Calculated properties

Task: estimate the r²SCAN+U shifted to the HSE06 gap result for Li4MnCl6F in I-4m2.
Answer: computed optical absorption onset relative to Eg 0.16 eV, direct-transition absorption onset at α = 10 × 10⁴ cm⁻¹ 1.82 eV, α_dir(589 nm) 3.9 per μm and η_max of an ideal 0.5 μm thick solar cell (direct transitions only) 26.9 %

Task: estimate the DFT-r2SCAN result for Rh4Zn3Si in I4/mmm.
Answer: elastic modulus c11 353 GPa, elastic modulus c12 137 GPa, elastic modulus c13 158 GPa, elastic modulus c33 307 GPa, elastic modulus c44 105 GPa and elastic modulus c66 84.7 GPa

Q: What does DFT-r2SCAN give for Ni4RhPt4 in I4/mmm?
A: The ΔHf is -0.1 eV/atom.

Task: estimate the r²SCAN+rVV10 result for Ba2SnS4 in P2_1/c.
Answer: energy separation ΔE to the next valence band 0.00 eV

Task: estimate the DFT-r2SCAN result for Ca2PaRh2 in C2/c.
Answer: lightness in the CIE L*a*b* color space 73, a* value 6, b* -1 and CIE 1976 a,b chroma 6

Q: What does r²SCAN+rVV10 give for the HfTe2/1L HfS2 contact?
A: The unrelaxed W_sep is 0.232 J/m2, the interfacial separation d_int is 3.486 Å, the contact work function is 4.885 eV and the vacuum level shift on adding the 2D layer is 0.271 eV.

Q: What does DFT-r2SCAN give for La2OSeF2 in P6_3/m?
A: The ΔHf is -3.8 eV/atom.

Task: estimate the DFT-PBEsol result for In2Ge2S7 in C2/m.
Answer: crystal density 3.803 g/cm^3, average nearest-neighbour interatomic distance 2.278 Å, lattice parameter a 8.488 Å, lattice parameter b 10.55 Å, unit cell dimension c 6.078 Å and β (conventional cell) 105.9 degrees

Q: What does DFT-PBEsol give for Pt7Pd2 in P-31m?
A: The D(E) averaged from about 0.2 eV below to about 0.2 eV above EF is 1.818 states/eV per atom.

Task: estimate the DFT-r2SCAN result for NdCrGe3 in P6_3/mmc (remark: may be too low, without LO-TO splitting).
Answer: high-frequency edge of the phonon DOS 290 cm⁻¹

Task: estimate the DFT-r2SCAN result for Ba3Pt2Zn9 in Immm.
Answer: Im ε_inter at ħω = 3 eV 9.0 and Im ε_inter at ħω = 5 eV 4.6

Q: What does r²SCAN+rVV10 give for a Cs2Bi2MnS5(1 0 1) slab in Pnma (S termination above Mn)?
A: The local magnetic moment of the topmost Mn atoms is 4.10 μB.